Within r2SCAN+U shifted to the HSE06 gap, TiTaO4 in Pc is found to have a refractive index at long wavelengths of 2.22, an electronic permittivity of 4.94, a refractive index at 589 nm of 2.35, a birefringence at long wavelengths of 0.090, a birefringence at 589 nm of 0.121 and an onset of direct absorption at 1 per μm of 2.51 eV.
Within DD-r2SCANH, Sc2AlF9 in P-3m1 is found to have a calculated band gap of 13.47 eV.
Within r2SCAN+rVV10, the Zr₃AlN (010)/Sr₂Nb₂O₇ (010) interface is found to have a shortest distance across of 2.02 Å and an interface dipole of 0.39 eV.
Within r2SCAN+rVV10, C8H8N6NiS2 in P21/c is found to have a magnetisation of 0.085 T.
C₂I₄O₂Pt₂ in #15 ((010) biaxial strain, ε = -0.8%) was studied in rVV10, where its volume equals 28.1 Å³ per atom.
Within r2SCAN+SOC, Li₂La₂Si₃ in #63 (remark: The undoped crystal's own electrons and holes change the coefficient by 10 μV/K or more up to 10²⁰ per cm³ at 300 K, up to 10²¹ at 600 K and up to 10²¹ at 900 K, and the second set's often at heavier doping and lower temperature too. Those values, of which some even have their sign reversed, hang on the overlap, and on giving electrons and holes the same relaxation time. r2SCAN can close a real gap. HSE06 gives these bands no gap) is found to have a undoped Seebeck coefficient (a, 300 K) of -16 μV/K, a undoped Seebeck coefficient (a, 600 K) of -22 μV/K, a undoped Seebeck coefficient (a, 900 K) of -19 μV/K, a undoped Seebeck coefficient (b, 300 K) of 3 μV/K, a undoped Seebeck coefficient (b, 600 K) of -1 μV/K and a undoped Seebeck coefficient (b, 900 K) of -12 μV/K.
Sr₄Ga₂O₇ in #14 was studied in r2SCAN, where its energy above hull equals 0.0 meV/atom, its cohesive energy equals 5.23 eV/atom and its density equals 4.99 g/cm³.
P63/mmc Ti3AlC2(0001) on R-3m Bi2Se3(0001) was studied in r2SCAN+rVV10 with HSE06 band edges (remark: this method failed a lab check: a barrier's change between two metals on one substrate), where its hole barrier equals 0.823 eV.
Within r2SCAN+rVV10 shifted to the HSE06 gap, Pb₂CdS₃ in #44 is found to have a refractive index at long wavelengths of 3.27, an electronic permittivity of 10.7, a refractive index at 589 nm of 3.89, a birefringence at long wavelengths of 0.066, a birefringence at 589 nm of 0.105 and an onset of direct absorption at 1 per μm of 1.58 eV.
ScInSn in #14 was studied in r2SCAN, where its electrons per atom (filled shells, Sc 3d) equals 1.9, its band centre from the Fermi level (filled shells, Sc 3d) equals -1.57 eV, its electrons per atom (filled shells, In 5s) equals 1.2, its band centre from the Fermi level (filled shells, In 5s) equals -5.30 eV, its electrons per atom (filled shells, In 5p) equals 2.0 and its band centre from the Fermi level (filled shells, In 5p) equals -3.36 eV.
Within r2SCAN, NaBa₃BiO₆ in #167 (T = 300 K) is found to have a frequency below which heat is carried in 100 nm grains (50%) of 55 cm-1 and a frequency below which heat is carried in 100 nm grains (90%) of 143 cm-1.
Na₃SiO₃(OH)·H₂O in #14 was studied in r2SCAN shifted to the HSE06 gap, where its refractive index at long wavelengths equals 1.51, its electronic permittivity equals 2.28, its refractive index at 589 nm equals 1.52, its birefringence at long wavelengths equals 0.023, its birefringence at 589 nm equals 0.024 and its Abbe number equals 64.
an InₓGa₁₋ₓSb (x = 0.625)/InₓAl₁₋ₓSb (x = 0.5625) heterostructure on a (001) InSb substrate was studied in HSE06+SOC (remark: a layer has next to no gap), where its electron barrier from the first layer into the second equals 0.545 eV, its hole barrier from the first layer into the second equals 0.194 eV, its calculated first layer's gap equals -0.135 eV and its calculated second layer's gap equals 0.604 eV.
ZnTaVO6 in Cm was studied in r2SCAN, where its calculated smallest direct gap equals 2.493 eV.
kesterite-type CZTS was studied in r2SCAN, where its electron Frohlich coupling equals 0.155, its electron polaron binding equals 5.7 meV, its electron polaron mass equals 0.12 m_e, its hole Frohlich coupling equals 0.356, its hole polaron binding equals 13 meV and its mean longitudinal polar phonon equals 37 meV.
Within r2SCAN, Ba6PtCu in R-3 is found to have an elastic constant (C15) of -0.6 GPa.